YBi2O4Cl (space group P4/mmm, #123) was studied in DFT (r2SCAN), where its unit cell volume equals 134.0 Å³, its number of atoms in the cell equals 8 and its volume per atom equals 16.75 Å³.
Within DFT (r2SCAN), PtNi (space group R-3m) is found to have a unit cell volume (hexagonal axes) of 80.32 Å³ and a number of formula units Z of 3.
Within DFT (PBEsol), Mg4SnGe3N8 (space group P1, #1) is found to have a unit cell volume of 196.6 Å³ and a number of formula units Z of 1.
Within DFT (PBE), Cd2ZnS2Se (space group Imm2) is found to have a unit cell volume (Z = 2) of 304.0 Å³.
Within DFT (r2SCAN), diamond-cubic Ge (space group Fd-3m, #227) is found to have a unit cell volume (8 atoms) of 183.2 Å³.
MgZrN2 (space group I4_1/amd, #141) was studied in DFT (r2SCAN), where its unit cell volume (Z = 4) equals 183.0 Å³.
Within SevenNet-0 (machine-learned potential), Pb2LaTaO6 (space group Amm2, #38) is found to have a unit cell volume (20 atoms) of 369.7 Å³.
Within DFT (r2SCAN), MgV2S3 (space group P63/mmc) is found to have a unit cell volume of 197.9 Å³ and a number of atoms in the cell of 12.
Ni5V2O8F4 (space group C2/m, #12) was studied in r2SCAN+rVV10, where its unit cell volume (38 atoms) equals 408.5 Å³.
InAl3P3As (space group P3m1, #156) was studied in DFT (r2SCAN), where its unit cell volume equals 178.5 Å³, its number of formula units Z equals 1 and its volume per atom equals 22.31 Å³.
Within DFT (PBE), Si3C2Ge (space group C222_1, #20) is found to have a unit cell volume of 327.0 Å³ and a number of atoms in the cell of 24.
LaV2Al20 (space group Fd-3m, #227) was studied in PBE+D3, where its unit cell volume (184 atoms) equals 2986 Å³.
Within r2SCAN+rVV10, NiTa2Cl12 (space group P-1, #2) is found to have a unit cell volume of 350.2 Å³, a number of formula units Z of 1 and a volume per atom of 23.35 Å³.
Ti2W (space group I4/mmm, #139) was studied in DFT (r2SCAN), where its unit cell volume (Z = 2) equals 99.42 Å³.
Within PET-OMAD-S (machine-learned potential), CuGaSeTe (space group Cc, #9) is found to have a unit cell volume (16 atoms) of 385.1 Å³ and a volume per atom of 24.07 Å³.
Within MEAM (force field), Fe8Co7Ni (space group P4/mmm, #123) is found to have a unit cell volume of 186.5 Å³ and a number of atoms in the cell of 16.
CaAs (space group F-43m) was studied in DFT-LDA, where its unit cell volume equals 281.1 Å³ and its number of formula units Z equals 4.
In2GaSb3 (space group Imm2) was studied in DFT (PBE), where its unit cell volume equals 415.3 Å³, its number of formula units Z equals 2 and its volume per atom equals 34.61 Å³.
GaIr3Se5 (space group Pmn2_1, #31) was studied in r2SCAN+rVV10, where its unit cell volume equals 334.1 Å³ and its number of formula units Z equals 2.
Sn3GeO8 (space group R-3) was studied in DFT (PBE), where its unit cell volume (hexagonal axes, 36 atoms) equals 402.5 Å³.
Within rVV10, HfSTe (space group P-3m1) is found to have a unit cell volume (Z = 2) of 160.2 Å³.
Mg2SbN (space group P6_3/mmc, #194) was studied in DFT (r2SCAN), where its unit cell volume equals 132.9 Å³, its number of formula units Z equals 2 and its volume per atom equals 16.61 Å³.
Within DFT-LDA, bromoform (CHBr3) (space group P6_3, #173) is found to have a unit cell volume (Z = 2) of 195.7 Å³.
ScOsGe (space group P-62m, #189) was studied in DFT (r2SCAN), where its unit cell volume (Z = 3) equals 144.5 Å³.
V2C (space group P-3m1, #164) was studied in MACE-MPA-0 (machine-learned potential), where its unit cell volume (Z = 1) equals 32.68 Å³.
V2IBr5 (space group P1, #1) was studied in r2SCAN+U+rVV10, where its unit cell volume equals 238.4 Å³, its number of formula units Z equals 1 and its volume per atom equals 29.80 Å³.
Within DFT (r2SCAN), Y3InO6 (space group P1, #1) is found to have a unit cell volume (Z = 2) of 289.8 Å³ and a volume per atom of 14.49 Å³.
Within vdW-DF3-opt2, LiBa4Ga5Se12 (space group P-421c) is found to have a unit cell volume (44 atoms) of 1214 Å³.
Within DFT (PBEsol), NaLiAg6I8 (space group F-43m, #216) is found to have a unit cell volume of 2220 Å³ and a number of atoms in the cell of 64.
Cu7Ga (space group Fm-3m, #225) was studied in WC, where its unit cell volume equals 380.1 Å³, its number of atoms in the cell equals 32 and its volume per atom equals 11.88 Å³.
CsRbGa2BrCl5 (space group Imm2, #44) was studied in PBE+D3, where its unit cell volume (20 atoms) equals 600.1 Å³ and its volume per atom equals 30.01 Å³.
Ge3Si (space group P6_3mc, #186) was studied in Tersoff (force field), where its unit cell volume (8 atoms) equals 175.5 Å³.